Crystal	Space group	Method	Result
orthorhombic perovskite RuCaO3	-	DFT (PBEsol)	volume of the conventional unit cell 221.8 Å³; number of formula units Z 4
Cd3Sr3Sb4	I-43d	r²SCANh	volume of the conventional unit cell 1195 Å³; number of formula units Z 4
alpha-quartz SiO2	P3121	DFT (PBEsol)	volume of the conventional unit cell (9 atoms) 116.1 Å³; volume per atom 12.90 Å³
HgSnSe2	Pmmn	rVV10	volume of the conventional unit cell 233.6 Å³; number of formula units Z 2
BiSbSe3	Cm	PBE+D3	volume of the conventional unit cell (Z = 4) 568.8 Å³; volume per atom 28.44 Å³
WTaHfC	P-6m2	PW91	volume of the conventional unit cell 123.4 Å³; number of formula units Z 2; volume per atom 15.43 Å³
Ga4PAsSb2	Pm	SevenNet-l3i5 (machine-learned potential)	volume of the conventional unit cell 204.5 Å³; number of formula units Z 1; volume per atom 25.56 Å³
InN	-	r2SCAN meta-GGA	volume of the conventional unit cell 62.56 Å³; number of formula units Z 2; volume per atom 15.64 Å³
LiAgGa2Te4	I-42m	PET-OMAD-S+D3(BJ) (machine-learned potential)	volume of the conventional unit cell (16 atoms) 449.9 Å³
Tb2O2Te	I4/mmm	DFT (PBEsol)	volume of the conventional unit cell (Z = 2) 188.3 Å³
Bi2LaO4Br	P4/mmm	MACE-MPA-0 (machine-learned potential)	volume of the conventional unit cell (8 atoms) 152.2 Å³; volume per atom 19.02 Å³
NiMgP2S6	C2/m	r²SCAN+rVV10	volume of the conventional unit cell (40 atoms) 783.2 Å³; volume per atom 19.58 Å³